Simulation summary

Task: estimate the r2SCAN result for the Mössbauer hyperfine parameters of 121Sb in Ca2Ni4Sb3Sn in P-4m2.
Answer: mean IS (vs. InSb) 1.72 mm/s

Q: What does r2SCAN give for Mg3In2Sn in P4/mmm?
A: The reflectance at 450 nm is 83 %, the reflectance at 550 nm is 84 %, the reflectance at 633 nm is 77 % and the reflectance at 650 nm is 75 %.

Task: estimate the r2SCAN+rVV10 result for Hf3Si2(110) (P4/mbm) on a ZrO2(110) (Fm-3m) substrate.
Answer: d_min (film–substrate) 1.70 Å and interface dipole barrier 2.26 eV

Q: What does r2SCAN with HSE06 band edges give for Ho on Cu's site in Cu2B2SeS3 in C2 (remark: further charges may be stable)?
A: The spectral width of the emission at T = 300 K (h⁺ capture, initial q = +1) is 0.50 eV.

Task: estimate the r2SCAN+U result for Ba2NiUO6 in Fm-3m.
Answer: theoretical density 7.61 g/cm3 and E_hull (compound itself excluded from the hull) -11 meV atom⁻¹

Q: What does r2SCAN give for FeN in F-43m (remark: With all its spins parallel, the crystal lies 261 meV per spin above this order in r2SCAN, which is far less than in the model. So its spins don't follow the model, and none of these values can be relied on)?
A: The mean Fe spin magnetic moment including the spin polarization it induces is 3.79 μ_B.

Task: estimate the HSE06 result for W3TeS5 in Pnma.
Answer: calculated energy gap 1.59 eV

Task: estimate the r2SCAN+rVV10 result for Ag2Br8Se in P-1.
Answer: calculated energy gap 1.01 eV

Q: What does r2SCAN shifted to the HSE06 gap give for F2HgK in Pm?
A: The refractive index extrapolated to infinite wavelength is 1.65, the clamped-ion dielectric permittivity ε(∞) is 2.71, the refractive index n (λ = 589 nm) is 1.69, the birefringence Δn at long wavelengths is 0.228, the optical anisotropy Δn (589 nm) is 0.270 and the V-number is 22.

Q: What does r2SCAN give for L12 Mn3Sb?
A: The upper limit of the phonon spectrum is 232 cm-1, the phonon band centre is 146 cm-1, the Debye temperature from the mean phonon frequency is 280 K, the maximum phonon gap is 0 cm-1, the zero-point vibrational energy (ZPVE) is 27.2 meV atom⁻¹ and the constant-volume specific heat capacity at 298 K is 0.333 kJ/(kg K).

Q: What does r2SCAN give for ordered Hf0.5Zr2.5Al in Pbam?
A: The resistivity–mean free path product along the worst axis is 16.2 ×10⁻¹⁶ Ω m².

Q: What does MEAM (force field) give for V3Co in Pm-3n (-2% biaxial strain in the (110) plane)?
A: The strain energy per atom is 8.856 meV atom⁻¹ and the average in-plane stress (tensile positive) is -5.532 GPa.

Q: What does r2SCAN give for Au3Pd2Sr3 in P-62m?
A: The K_0 is 60 GPa.

Task: estimate the r2SCAN+U result for SnVO4 in I41md.
Answer: stiffness coefficient c11 418 GPa, stiffness coefficient c12 31.2 GPa, stiffness coefficient c13 166 GPa, stiffness coefficient c33 431 GPa, stiffness coefficient c44 115 GPa and stiffness coefficient c66 42.9 GPa

Q: What does r2SCAN+U+rVV10 give for Br4Cl2Rb2W in C2/m?
A: The electron m* at 2° relative to the c axis is 2.2 m₀, the electron effective mass at 2° from the normal to the bc plane is 6.9 m₀ and the conduction-band effective mass along b is 19 m₀.

Task: estimate the PET-OMat-S (machine-learned potential) result for GaNi9Sc2 in P4/mmm.
Answer: atomic volume 12.3 Å³ per atom

Q: What does r2SCAN+rVV10 give for diiodine hexaoxide (IO3) in P-1?
A: The energy cost of exfoliation per unit area (ΔE_exf) is 24.2 meV/Å^2, the exfoliation energy is 68 meV atom⁻¹ and the monolayer IP is 8.39 eV.

Task: estimate the HSE06 result for NiSeO4 in Cmcm.
Answer: clamped-ion dielectric permittivity ε(∞) 3.37, index of refraction (n) 1.84, refractive index anisotropy (Δn) 0.044, reflectance R (hν < E_g) 0.087 and electronic polarizability α_e 7.40 Å³ per formula unit

Task: estimate the r2SCAN result for dicobalt boride (Co2B) in I4/mcm.
Answer: Co RMS displacement per axis at 0 K 0.037 Å and B RMS displacement per axis at 0 K 0.061 Å

Q: What does r2SCAN+D3(BJ)+SOC give for LaYCu2Ga2 in P-3m1 (on the lattice of LaYCu2Si2)?
A: The D(E) averaged from about 0.2 eV below to about 0.2 eV above E_F is 0.810 states/eV per atom.

Q: What does HSE06 give for K6Po2Se in Immm?
A: The calculated minimum direct energy gap is 2.41 eV, the calculated band gap with SOC is 1.79 eV and the calculated spin-orbit-corrected direct band-gap energy is 1.86 eV.

Q: What does r2SCAN give for Cu2IrNi5 in Immm?
A: The total magnetic moment per atom is 0.48 μB per atom.

Task: estimate the r2SCAN+rVV10 result for glassy C0.4Si0.36N0.24 (2.122 g/cc) (remark: a learned potential made the glass).
Answer: harmonic heat capacity at 500 K 1.06 kJ/(kg K) and harmonic heat capacity at 600 K 1.13 kJ/(kg K)

Q: What does PBEsol give for V_Ga^0 in GaIn3Mg2O8 in R-3m (56-atom simulation cell)?
A: The total spin moment per cell is 2.991 μ_B and the highest spin moment of any atom is 0.243 μ_B.

Q: What does r2SCAN+U give for CaO3V in P-1?
A: The ΔE_f is -2.88 eV per atom.

Q: What does r2SCAN+rVV10 give for NaSb2Sn2 in R-3m?
A: The Sn 5s PDOS at E_F (states/eV/Sn atom) is 0.14, the Sn 5p PDOS at E_F (states/eV/Sn atom) is 0.26, the Sb 5s PDOS at E_F (states/eV/Sb atom) is 0.015 and the Sb 5p PDOS at E_F (states/eV/Sb atom) is 0.67.

Q: What does r2SCAN give for GaGe4La4Sn in P4/m?
A: The theoretical density is 6.623 g/cm3, the mean NN distance is 2.865 Å, the lattice parameter along the a axis is 7.623 Å, the lattice parameter c is 4.464 Å and the average Ga-site bond length (4 nearest neighbors) is 3.011 Å.

Q: What does PBEsol give for LaCoGe3 in I4mm (-1% biaxial strain in the (001) plane)?
A: The D(E) averaged from about 0.2 eV below to about 0.2 eV above E_F is 0.359 states/eV per atom, the strain energy per atom is 2.530 meV atom⁻¹ and the average in-plane stress (tensile positive) is -2.206 GPa.

Task: estimate the r2SCAN result for NbO4Tl in P2/c.
Answer: electron band mass 0.97 m₀

Q: What does r2SCAN+rVV10 give for NaO4Ti5(0001) surface in R3m?
A: The surface energy γ is 1.16 J/m².

Task: estimate the r2SCAN+rVV10 result for Br9Cs3In2 in P6_3/mmc.
Answer: n-type DOS effective mass 0.77 m₀, effective density of states in the conduction band at 300 K 1.7e+19 per cm³, spacing of the two lowest CBs 0.00 eV, hole effective mass 2.8 m₀, valence-band density-of-states effective mass 3.3 m₀ and effective DOS N_v (T = 300 K) 1.5e+20 per cm³

Task: estimate the r2SCAN result for In4LaSr in F-43m.
Answer: principal component of the electric field gradient at the strontium site 0.00 ×10²¹ V/m², principal component of the electric field gradient at the lanthanum site 0.00 ×10²¹ V/m², principal component of the electric field gradient at the indium site 7.84 ×10²¹ V/m², η_Q(In) 0.00, magnitude of e²qQ/h at the In site 146 MHz and max. NQR freq. (In) 24.4 MHz